crystal  symmetry  functional  result
Zn2Cd2STe3  C2  Stillinger-Weber (force field)  unit-cell volume 457.7 Å³; number of formula units Z 2
WSSe  Cm  r2SCAN+D3(BJ)  conventional cell volume (12 atoms) 231.5 Å³
CrNbF6  I4/mmm  DFT (r2SCAN)  cell volume 273.2 Å³; number of atoms in the cell 16; volume per atom 17.08 Å³
3R-MoS2  R3m  r2SCAN+D3(BJ)  unit cell volume (hexagonal axes, Z = 3) 160.6 Å³
IrCoSi₂  Pmn2₁, no. 31  DFT (PBEsol)  cell volume V (8 atoms) 101.6 Å³; volume per atom 12.70 Å³
Y₂CoVN₄  C2/m, no. 12  hybrid DFT (HSE06)  unit cell volume (Z = 4) 375.0 Å³
LiSrAlF₆ (LiSAF)  -  DFT (r2SCAN)  unit-cell volume (Z = 2) 228.1 Å³
L12 Mn₃Ir  Pm3̄m, no. 221  DFT (r2SCAN)  unit cell volume 55.60 Å³; number of formula units Z 1
TiIrCu  Cmcm  hybrid DFT (HSE06)  unit cell volume (Z = 4) 167.8 Å³; volume per atom 13.98 Å³
Tl3PbInTe3  Fmm2  r2SCAN+rVV10  unit cell volume (Z = 8) 2048 Å³; volume per atom 32.00 Å³
Ba₂PtTiO₆  Fm3̄m, no. 225  DFT (r2SCAN)  volume of the unit cell 515.6 Å³; number of formula units Z 4
SiSe₂  P6₃22, no. 182  r2SCAN+rVV10  unit cell volume (Z = 4) 401.7 Å³
Co₄Pt₃Ni  Immm, no. 71  DFT (r2SCAN)  volume of the conventional unit cell (Z = 2) 202.8 Å³
MgLuCu₂  P4/mmm, no. 123  hybrid DFT (HSE06)  cell volume V 72.34 Å³; number of atoms in the cell 4; volume per atom 18.08 Å³
Y₄Pd₃Pt  P4/mmm, no. 123  DFT (r2SCAN)  volume of the conventional unit cell (8 atoms) 170.7 Å³; volume per atom 21.34 Å³
Co₈Si₃Ge  Pm, no. 6  DFT (PBEsol)  volume of the unit cell 125.5 Å³; number of atoms in the cell 12; volume per atom 10.46 Å³
Sb16Te3  R-3m  r2SCAN+rVV10  unit cell volume (hexagonal axes, Z = 3) 1786 Å³
CdGe2O5  P-1  DFT (r2SCAN)  unit-cell volume (Z = 2) 180.9 Å³
Mg(OH)Cl  P6₃mc, no. 186  DFT (PBE)  volume of the unit cell (Z = 2) 107.1 Å³
TiPdB  P3̄m1, no. 164  mBEEF  volume of the conventional unit cell (6 atoms) 72.34 Å³
lawrencite (FeCl₂)  -  optB86b-vdW  conventional cell volume (hexagonal axes, Z = 3) 183.2 Å³
ScPdCoIn  F4̄3m, no. 216  GAM  unit cell volume (16 atoms) 275.3 Å³; volume per atom 17.20 Å³
Y₂S₃  R3̄, no. 148  r2SCAN+rVV10  volume of the conventional unit cell (hexagonal axes) 785.1 Å³; number of atoms in the cell 30
HfSnS₄  I4̄, no. 82  AM05  unit cell volume 354.0 Å³; number of atoms in the cell 12